First-principles data

Task: estimate the PET-OMAD-S (machine-learned potential) result for MoPbO₄ in P2₁3.
Answer: cell volume (24 atoms) 395.2 Å³

Q: What does HSE06 hybrid DFT give for SrPt₂Al₉ in P6/mmm?
A: The cell volume is 230.7 Å³ and the number of formula units Z is 1.

Task: estimate the r2SCAN+D4 result for ZrNb2Te6 in P-31m.
Answer: cell volume 257.5 Å³ and number of atoms in the cell 9

Q: What does MACE-MPA-0+D3(BJ) (machine-learned potential) give for Zr₃N₄ in Fd3̄m?
A: The cell volume (56 atoms) is 756.4 Å³.

Q: What does MACE-MPA-0 (machine-learned potential) give for Pt2CuIn in P4/mmm?
A: The cell volume (Z = 1) is 63.43 Å³.

Task: estimate the GGA-PBEsol result for Cu₂Mo₂O₇ in P1̄.
Answer: cell volume 266.6 Å³ and number of atoms in the cell 22

Q: What does PET-OMAD-S (machine-learned potential) give for ScCu₄In in F4̄3m?
A: The cell volume (24 atoms) is 339.4 Å³.

Q: What does AFQMC give for zinc-blende SrO?
A: The cell volume (8 atoms) is 173.8 Å³.

Task: estimate the PET-OMat-S (machine-learned potential) result for Zr₃MoN₄ in Cmmm.
Answer: cell volume 185.6 Å³, number of atoms in the cell 16 and volume per atom 11.60 Å³

Task: estimate the r2SCAN+rVV10 result for Tl3NdAc2Te6 in C2/m.
Answer: cell volume (24 atoms) 922.3 Å³ and volume per atom 38.43 Å³

Task: estimate the r2SCAN+rVV10 result for Rb₂MoSe₄ in P2₁/m.
Answer: cell volume 460.0 Å³ and number of formula units Z 2

Task: estimate the GAM result for Hf₄TiPt₃ in Cmmm.
Answer: cell volume (Z = 2) 298.3 Å³

Task: estimate the GGA-PBEsol result for HfZr₂TiN₄ in Pmmm.
Answer: cell volume 89.26 Å³, number of formula units Z 1 and volume per atom 11.16 Å³

Task: estimate the MACE-MPA-0 (machine-learned potential) result for Cd7Se5Te2 in R3m.
Answer: cell volume (hexagonal axes) 1348 Å³ and number of formula units Z 3

Q: What does rev-vdW-DF2 give for Zr₄SSe₇ in Pm?
A: The cell volume is 303.2 Å³ and the number of formula units Z is 1.

Q: What does r2SCAN meta-GGA give for PrRh₂Pb in Pmma?
A: The cell volume (8 atoms) is 175.0 Å³ and the volume per atom is 21.87 Å³.

Task: estimate the r2SCAN meta-GGA result for K₃TaNb₂(BO₃)₆ in P1̄.
Answer: cell volume (Z = 1) 375.9 Å³

Task: estimate the GGA-PBEsol result for ScAgZn₄ in P6₃mc.
Answer: cell volume (Z = 2) 185.0 Å³ and volume per atom 15.42 Å³

Q: What does BEEF-vdW give for Zn₇S₆Se in R3m?
A: The cell volume (hexagonal axes, Z = 3) is 881.0 Å³.

Task: estimate the GGA-PBEsol result for Nb₆FeBi₂ in P6̄2m.
Answer: cell volume 166.4 Å³ and number of atoms in the cell 9

Task: estimate the GGA-PBEsol result for HfTaMoC₃ in P3m1.
Answer: cell volume (6 atoms) 66.19 Å³

Q: What does GGA-PBEsol give for HgCdTe₂ in R3m?
A: The cell volume (hexagonal axes) is 421.7 Å³ and the number of formula units Z is 3.

Task: estimate the r2SCAN meta-GGA result for Ni₉Al₂Ge in P3̄m1 (remark: doubtful).
Answer: cell volume (12 atoms) 131.9 Å³

Task: estimate the optB88-vdW result for orthorhombic Ru₂Si₃.
Answer: cell volume 564.0 Å³, number of atoms in the cell 40 and volume per atom 14.10 Å³

Task: estimate the GGA-PBEsol result for Mn₂Fe₂PdPt₅Ni₆ in Fmm2.
Answer: cell volume 809.0 Å³, number of atoms in the cell 64 and volume per atom 12.64 Å³

Task: estimate the vdW-DF-cx result for RaSnSe₂ in Cm.
Answer: cell volume 255.2 Å³ and number of formula units Z 2

Task: estimate the SCAN result for Rb₂TlPO₄ in Imm2.
Answer: cell volume 298.3 Å³ and number of atoms in the cell 16

Q: What does non-SCC DFTB (tight binding) give for SiO₂ in C2/c?
A: The cell volume is 333.6 Å³, the number of atoms in the cell is 24 and the volume per atom is 13.90 Å³.

Task: estimate the r2SCAN+rVV10 result for HgZnTe₂ in I4̄2d.
Answer: cell volume 499.8 Å³, number of formula units Z 4 and volume per atom 31.24 Å³

Q: What does r2SCAN meta-GGA give for WIr₂Co in Cmcm?
A: The cell volume (16 atoms) is 216.9 Å³ and the volume per atom is 13.56 Å³.

Task: estimate the r2SCAN meta-GGA result for Ti₅N₆ in C2/m.
Answer: cell volume 220.9 Å³ and number of atoms in the cell 22

Task: estimate the HSE06+D3 result for C₂₀H₁₃Br₂Sb in P1̄.
Answer: cell volume (Z = 2) 890.9 Å³